| compound | space group | case | theory | γ [mJ/(mol K²)] | measured |
|---|---|---|---|---|---|
| Re$_2$IrNi$_3$Ga$_2$ | No. 115 | with the lattice vectors of Mn$_2$IrNi$_3$Ga$_2$ | PBEsol+DMFT | 18.272 | - |
| TaMoSi$_3$C$_5$ | No. 160 | - | PBEsol+DMFT | 10.86 | - |
| NiSn$_3$ | No. 176 | (0001) face, film 4.0 angstroms in thickness | PBEsol+DMFT | 14.072 | - |
| V2MoTe6 | C2/m | - | PBEsol+DMFT | 6.741 | - |
| SrRuO$_3$ | No. 74 | - | PBEsol+DMFT | 37.980 | SrRuO3 (Pnma): Sommerfeld coefficient = 33 mJ/(mol K²) |
| CuMoSe$_3$Te | No. 6 | - | PBEsol+DMFT | 9.444 | - |
| RhCo$_2$Al$_3$ | No. 123 | - | PBEsol+DMFT | 9.750 | - |
| Y$_2$Fe$_2$CSn$_2$ | No. 12 | - | PBEsol+DMFT | 15.043 | - |
| Ir$_3$Rh$_2$ | No. 139 | - | PBEsol+DMFT | 14.405 | - |
| Zr$_2$TiZn$_3$ | No. 123 | - | PBEsol+DMFT | 2.964 | - |
| VPt$_7$ | No. 139 | - | PBEsol+DMFT | 39.104 | - |
| Hf$_2$MnIr$_2$NiAl$_2$ | No. 115 | - | PBEsol+DMFT | 16.688 | - |
| BaRuNiAs2 | I-4m2 | - | PBEsol+DMFT | 15.410 | - |
| NbIrCo$_2$ | No. 40 | - | PBEsol+DMFT | 10.652 | - |
| RuI$_3$ | No. 162 | - | PBEsol+DMFT | 29.192 | - |
| CoPt3 | - | (111) film, about 11 Å thick, with Ti for the outermost Co | PBEsol+DMFT | 40.28 | - |